Computed values

formula & space group & case & method & work function [eV] \\
\hline
cubic BaCr$_{2}$S$_{5}$ & No. 227 & (110) slab & r2SCAN & 5.0 \\
YGeTe3 & P21/m & (001) surface & r2SCAN+rVV10 & 5.6 \\
tetragonal ZrTaN$_{2}$ & No. 123 & (110) slab & r2SCAN+rVV10 & 2.6 \\
trigonal Ti$_{2}$N & No. 162 & (21$\bar{3}$1) slab & r2SCAN & 3.4 \\
TaMn2B4 & Immm & (112) surface, ending in B over MnB & r2SCAN & 4.7 \\
rhombohedral Sb$_{4}$S$_{3}$ & No. 166 & (0001) slab, outermost layer Sb, subsurface Sb and S & r2SCAN+rVV10 & 4.9 \\
V5Pt4Ni & P4/mmm & (101) surface, 10.5 Å film & PBEsol & 4.5 \\
rhombohedral ScIr$_{3}$Si$_{7}$ & No. 167 & (0001) slab, outermost layer Sc, subsurface 3 Si & r2SCAN & 4.0 \\
monoclinic Pt$_{2}$Pd$_{5}$ & No. 12 & (001) slab, 12.2 Å film & r2SCAN+SOC & 4.8 \\
orthorhombic Ba$_{2}$PdPtIn$_{4}$ & No. 38 & (001) slab, outermost layer half a plane of Ba, subsurface 2 In and Pd & r2SCAN & 2.7 \\
orthorhombic Y$_{3}$SbTe$_{2}$ & No. 71 & (011) slab, outermost layer Te, subsurface Y and Te & r2SCAN+rVV10 & 4.1 \\
BaMg2 & P63/mmc & (10-10) surface, 5.7 Å film & PBEsol & 2.5 \\
tetragonal Sr$_{2}$YCu$_{3}$O$_{6}$ & No. 123 & (101) slab, 3.6 Å film & r2SCAN & 4.3 \\
La2Au2Cd & P4/mbm & (211) surface & r2SCAN & 3.0 \\
tetragonal Ta$_{2}$WO$_{6}$ & No. 136 & (001) slab, 16.9 Å film & HSE06 & 3.5 \\
monoclinic Mg$_{17}$GaAl$_{11}$ & No. 8 & (110) slab, outermost layer 2 Mg, subsurface GaAl & r2SCAN & 3.8 \\
orthorhombic Sc$_{2}$TaRu$_{3}$ & No. 65 & (110) slab, outermost layer Ru, subsurface Ta & r2SCAN & 4.2 \\
AuCu$_{8}$ & - & thin film exposing the (101) face, about 10 Å thick ({311} on the underlying cubic axes), with Ag for the outermost Cu & r2SCAN & 4.1 \\
orthorhombic Mg$_{5}$ZrPd$_{6}$ & No. 71 & (011) slab, outermost layer half a plane of Mg, subsurface Pd, Mg, Pd, Mg, Pd and Zr & r2SCAN & 3.6 \\
hexagonal Sr$_{4}$Cd$_{3}$Si$_{5}$ & No. 187 & (11$\bar{2}$8) slab & r2SCAN & 3.5 \\
tetragonal USiS & No. 129 & (100) slab, 5.6 Å film & LDA & 3.9 \\
half-Heusler MgNiBi & F-43m & (111) surface, ending in Bi over Ni & r2SCAN & 4.5 \\
orthorhombic Pr$_{3}$Tl$_{5}$ & No. 63 & (001) slab, outermost layer half a plane of Tl, subsurface 2 Pr & r2SCAN & 3.2 \\
Rh6Sn5B2 & P-62m & (11-20) surface, ending in Sn2B2 over 4 Rh & r2SCAN & 4.6 \\
Sc4Co7Ge6 & Im-3m & (100) surface, ending in Sc4Co2 over Ge & r2SCAN & 3.8 \\
orthorhombic NbRhNi & No. 38 & (010) slab, 7.2 Å film & r2SCAN & 4.3 \\
CsCl-type RuSi & No. 221 & (111) slab, outermost layer half a plane of Si, subsurface Ru & r2SCAN & 4.6 \\
orthorhombic Pd$_{3}$Bi & No. 51 & (001) slab, outermost layer half a plane of Pd, subsurface Pd$_{2}$Bi$_{2}$ & r2SCAN & 4.5 \\
YTi6Sn4 & R-3m & (10-11) surface, 4.8 Å film & PBEsol & 4.0 \\
LaY$_{4}$Al$_{2}$ & - & thin film exposing the (11$\bar{2}$0) face, about 8 Å thick (on the ordered crystal's own axes), with In for the outermost Al & r2SCAN & 3.4 \\
hexagonal CaYPd$_{4}$Al$_{2}$ & No. 187 & (11$\bar{2}$0) slab, 6.5 Å film & HSE06 & 3.7 \\
orthorhombic TaNb$_{2}$Mo$_{3}$ & No. 51 & (001) slab, 9.6 Å film & HSE12s+SOC & 3.7 \\